Within rVV10, an isolated sheet of monoclinic AsP (P2/m) (2 layers) is found to have an energy of cleavage of 0.45 J m-2.
K3TlNp2Te6 (C2/m) was studied in r2SCAN+rVV10, where its calculated VBM–CBM gap equals 0.00 eV.
monoclinic Rb5US5 (C2/m) was studied in r2SCAN+rVV10, where its energy above the convex hull equals 59 meV per atom, its E_coh equals 3.76 eV per atom, its crystallographic density Dx equals 3.71 g/cm^3 and its formation energy with SOC equals -1.449 eV per atom.
Within r2SCAN with HSE06 band edges, a substitutional Sr impurity at the Ag site in triclinic Ag3Cu3P2S8 (P1) (site 1a at 0 0 0) (remark: further charges may be stable) is found to have a trap level Et − Ev (-/+) of 1.74 eV and a trap depth Ec − Et (-/+) of 0.59 eV.
Within r2SCAN+U, CuRuTeO6 (C2/c) is found to have a volume per atom of 11.3 Å^3/atom.
Within GGA-PBEsol, monoclinic RuCo2Ni (Cm) is found to have a net magnetic moment μ of 0.73 Bohr magnetons per atom.
Within r2SCAN+rVV10, monoclinic C13H14ClNO2S2 (P2_1) is found to have a per-atom electron population of the occupied N(2p) states of 3.1, an occupied N 2p band center relative to the valence band maximum of -5.75 eV, a per-atom electron population of the occupied S(3p) states of 4.1, an occupied S 3p band center relative to the valence band maximum of -2.14 eV, a per-atom electron population of the occupied Cl(3p) states of 5.1 and an occupied Cl 3p band center relative to the valence band maximum of -3.07 eV.
Within HISS, monoclinic Ba2Pt6Si (C2/m) is found to have a calculated VBM–CBM gap of 0.00 eV.
Within r²SCAN, the (101) surface of ScRu4Ga3 (Pmmm) is found to have an E_surf of 2.05 J m-2.
Within r2SCAN+rVV10, a film of rhombohedral Ni3Se2(10-11) on orthorhombic CaBr2(100) is found to have a d_min (film–substrate) of 2.44 Å and an interface dipole (ID) of -0.99 eV.
Within r2SCAN+U, Na2CuInF7 (Pnma) is found to have an energy above the convex hull of 0.0 meV per atom and a crystallographic density Dx of 4.20 g/cm^3.
tetragonal Sr2MnO2Cl2 (I4/mmm) (-1.6% uniaxial strain along [001]) was studied in GGA-PBEsol, where its lowest q = 0 optical phonon frequency ν_opt (minus sign if imaginary) equals 87.34 cm-1.